DFT results

NiRu3GeSi (Pmn21) by MACE-MPA-0 (machine-learned potential) => conventional cell volume 155.9 Å³, number of atoms in the cell 12
W2TiTa (Fm-3m) by SevenNet-0 (machine-learned potential) => cell volume V 263.6 Å³, number of atoms in the cell 16
NbW7 (P-4m2) by PET-MAD-S 1.6 (machine-learned potential) => cell volume 131.4 Å³, number of atoms in the cell 8
LaAs2O4Br (P4/mmm) by LDA => cell volume (Z = 1) 118.2 Å³, volume per atom 14.78 Å³
Hf3SiO8 (P2/m) by PET-MAD-S 1.6+D3(BJ) (machine-learned potential) => unit cell volume (12 atoms) 135.1 Å³
HfPtZn2 (Cmcm) by r²SCAN => volume of the unit cell 259.0 Å³, number of formula units Z 4, volume per atom 16.19 Å³
Pd3Y2P (Fmmm) by r²SCAN => unit cell volume 941.3 Å³, number of formula units Z 8
GaIn2Sb3 (Imm2) by PBEsol => volume of the unit cell 389.9 Å³, number of formula units Z 2, volume per atom 32.49 Å³
U2Ge3Si3 (Pmmm) by r²SCAN => cell volume 140.8 Å³, number of formula units Z 1, volume per atom 17.60 Å³
AgCa2Ge (Amm2) by PET-OMat-S (machine-learned potential) => conventional cell volume (8 atoms) 207.1 Å³
Ag6Pd3La2 (P-62m) by r²SCAN => cell volume V (Z = 1) 231.2 Å³
Zr8Hf4C8S5 (R3m) by r²SCAN => unit cell volume (hexagonal axes, 75 atoms) 1136 Å³
SnHgAg2STe3 (Cm) by LDA => cell volume V 475.8 Å³, number of atoms in the cell 16, volume per atom 29.74 Å³
TiSc2O5 (P2_1/c) by r²SCAN => cell volume V (32 atoms) 400.3 Å³
PbGeSTe (R3m) by PET-OMat-S (machine-learned potential) => volume of the unit cell (hexagonal axes) 338.1 Å³, number of formula units Z 3
Sn2Pb3SeTe4 (R-3m) by LDA => cell volume (hexagonal axes) 912.0 Å³, number of formula units Z 3
15R-ZnS (R3m) by r²SCAN => cell volume V (hexagonal axes, Z = 15) 587.2 Å³
Nb2AsP (Imm2) by HISS => volume of the unit cell 130.4 Å³, number of formula units Z 2
Ga7P6As (R3m) by PET-MAD-S 1.6 (machine-learned potential) => cell volume (hexagonal axes, 42 atoms) 863.7 Å³
WMn2O6 (P6_322) by r2SCAN+U+rVV10 => conventional cell volume 202.0 Å³, number of atoms in the cell 18, volume per atom 11.22 Å³
GeSnC3 (R-3m) by SCAN+rVV10 => volume of the unit cell (hexagonal axes, Z = 6) 376.4 Å³
Cu6Pd6Sr (Immm) by r²SCAN => conventional cell volume (Z = 2) 379.6 Å³
CoAlMoTi3 (Amm2) by PET-OMat-S (machine-learned potential) => volume of the unit cell 362.9 Å³, number of atoms in the cell 24
AgMo3 (Pm-3m) by EAM (force field) => volume of the conventional unit cell (4 atoms) 70.12 Å³